Simulation summary

According to the study of adsorption in BEEF-vdW (on RPBE's structures), a (100)-oriented surface of Ca3NiPd (P21/m) has a standard deviation of the hydrogen adsorption energy over the BEEF-vdW ensemble of 0.18 eV, a BEEF-vdW uncertainty in the adsorption energy of CO of 0.36 eV and a standard deviation of E_ads(H) − E_ads(CO) over the BEEF-vdW ensemble of 0.22 eV.